Calculated properties

MnPd$_{4}$Pt$_{4}$ (I4/mmm) was studied in DFT (r2SCAN), where its density of states at the Fermi level with spin-orbit coupling equals 1.06 per eV per atom.

Within DFT (r2SCAN), Y5RhAg4 (P4/mmm) is found to have a bare plasma frequency ω$_{pl}$ of 4.45 eV, a √⟨v_F²⟩ of 5.27 ×10⁵ m/s, an interconnect figure of merit ρλ of 13.8 ×10⁻¹⁶ Ω m², a smallest intraband plasma frequency of 3.80 eV, a largest principal value of ω$_{p}$ of 4.74 eV and a product of bulk resistivity and mean free path (ρ$_{0λ}$) along the optimal axis of 12.0 ×10⁻¹⁶ Ω m².